At the DFT-r2SCAN level, CaMnN in P42/mmc shows a conventional cell volume of 97.20 Å³ and a number of formula units Z of 2.
According to r2SCAN+rVV10, SiAs₂Se₅ in P6₃/mmc has a conventional cell volume (Z = 2) of 387.4 Å³.
At the DFT-HSE06 level, V₄Si₃Ge in R3 shows a conventional cell volume (hexagonal axes) of 315.7 Å³ and a number of formula units Z of 3.
At the DFT-PBEsol level, MgSe₂ in I4/mcm shows a conventional cell volume (Z = 4) of 245.7 Å³.
At the DFT (LDA) level, Co₂NiSi₆ in I4/mmm shows a conventional cell volume of 221.2 Å³, a number of formula units Z of 2 and a volume per atom of 12.29 Å³.
At the SCAN level, La2O2(CO3) in C2/c shows a conventional cell volume (Z = 12) of 1369 Å³.
According to DFT (LDA), B₄As₃Sb in Cm has a conventional cell volume (Z = 2) of 230.5 Å³.
According to DFT-r2SCAN, Ca2YNbO6 in Pc has a conventional cell volume of 260.8 Å³ and a number of formula units Z of 2.
At the HISS level, Ca₅MgGe₂O₂ in Imm2 shows a conventional cell volume (20 atoms) of 396.8 Å³.
According to DFT (LDA), MgSiAs₂ in Pna2₁ has a conventional cell volume of 368.0 Å³ and a number of formula units Z of 4.
At the r2SCAN+rVV10 level, Y₂Sc₂ZrP₃ in P1̄ shows a conventional cell volume (80 atoms) of 1797 Å³.
According to r2SCAN+U, Rb2Ni3SbO8 in P-1 has a conventional cell volume of 199.8 Å³ and a number of formula units Z of 1.
At the DFT-PBEsol level, Zr₃TiCo₄Si₄ in I4mm shows a conventional cell volume of 342.2 Å³, a number of formula units Z of 2 and a volume per atom of 14.26 Å³.
According to DFT-r2SCAN, CrIr₅ in P6̄2m has a conventional cell volume of 82.53 Å³, a number of atoms in the cell of 6 and a volume per atom of 13.75 Å³.
At the DFT-PBEsol level, LiScHf₂O₆ in R3 shows a conventional cell volume (hexagonal axes, 30 atoms) of 348.4 Å³.
According to MACE-MPA-0 (machine-learned potential), Ga₂AlInSb₄ in Pm has a conventional cell volume of 250.3 Å³, a number of atoms in the cell of 8 and a volume per atom of 31.28 Å³.